With r²SCAN+rVV10, we obtain for orthorhombic AgLiCs2Se2 [Ibam, orthorhombic] a Li–Se nearest-neighbor distance of 2.67 Å, an Ag–Se nearest-neighbor distance of 2.78 Å and a Cs–Se nearest-neighbor distance of 3.55 Å.

Calculations on tetragonal MoNbHf [I4mm, tetragonal] with r²SCAN yield a mean imaginary dielectric constant ε₂ due to interband transitions at wavelengths of 800 to 2500 nm of 39.

With r²SCAN+rVV10, we obtain for cubic Ag4Te3 [Fd-3m, cubic] a C_abs/V of a small sphere in water (400–700 nm) of 16 μm²/μm³ and a C_abs/V of a small sphere in water (700–1350 nm) of 12 μm²/μm³.

Calculations on monoclinic MoLu2O6 [C2/c, monoclinic] with r²SCAN yield a stiffness coefficient c44 of 51.4 GPa, a stiffness coefficient c55 of 69.5 GPa, a stiffness coefficient c66 of 36.3 GPa, a stiffness coefficient c15 of 26.1 GPa, a stiffness coefficient c25 of 1.2 GPa and a stiffness coefficient c35 of 3.7 GPa.

With r²SCAN, we obtain for tetragonal SnPt2La2 [P4/mbm, tetragonal] a Re(ε) at 633 nm of 1.2 and an imaginary part of the dielectric constant at a wavelength of 633 nm of 12.

With r²SCAN, against HSE06's band edges, we obtain for interstitial Fe in Cu2BeSnSe4 [I-4] a defect donor level below the conduction band edge of 0.05 eV, an acceptor charge transition level referenced to the VBM of 1.14 eV and a deepest defect energy level (above the VBM or below the CBM, whichever is closer) of 0.35 eV.

With r²SCAN, we obtain for cubic GaGd3O [Pm-3m, cubic] (remark: not the ground state) a mean atomic volume of 21.6 Å^3/atom.

Calculations on tetragonal RhLaSrO4 [I4mm, tetragonal] with r²SCAN yield a shear modulus of 68.6 GPa, an elastic modulus of 180 GPa, a ν of 0.31, a mass per unit volume of 6.72 g/cc, an incompressibility K of 157 GPa and a universal anisotropic index of 1.4.